Simulation summary

EAM (force field) gives Ti8Ni2CuAg (No. 139) a mean atomic volume of 16.2 Å3/atom. DFT (LDA) gives Zr2RuHg (No. 123) a mean atomic volume of 18.2 Å3/atom. PET-OMat-S (machine-learned potential) gives MgCd4S2Se3 (No. 160) a mean atomic volume of 27.7 Å3/atom. r²SCAN+rVV10 predicts that MgCN2 (Cmcm) has a mean atomic volume of 11.8 Å3/atom. DFT-r2SCAN predicts that Sc4CoAl (No. 216) has a mean atomic volume of 19.9 Å3/atom. r²SCAN+rVV10 predicts that La3AgGeSe7 (No. 173) has a mean atomic volume of 25.9 Å3/atom. DFT-PBEsol gives AlSiO3 (No. 162) a mean atomic volume of 10.8 Å3/atom. optB88-vdW gives ZrS3 (No. 11) a mean atomic volume of 21.2 Å3/atom. DFT-PBEsol predicts that BaAgLiSe2 (No. 67) has a mean atomic volume of 23.9 Å3/atom. DFT-r2SCAN gives La3Pd4Ga4 (No. 71) a mean atomic volume of 21.5 Å3/atom. rigid-ion Morse (force field) predicts that Sr3GeO5 (P-43m) (at 10 GPa) has a mean atomic volume of 15.6 Å3/atom. r²SCAN+U+rVV10 gives CrF3·3H2O (No. 160) a mean atomic volume of 8.7 Å3/atom. DFT-r2SCAN predicts that K3LiIrO4 (C2/c) has a mean atomic volume of 16.3 Å3/atom. r²SCAN+rVV10 gives C10H16N2O7 (No. 1) a mean atomic volume of 8.8 Å3/atom. DFT-r2SCAN predicts that YNbSi (No. 139) has a mean atomic volume of 20.7 Å3/atom. PET-OMat-S (machine-learned potential) gives AgZnBi (No. 12) a mean atomic volume of 23.1 Å3/atom.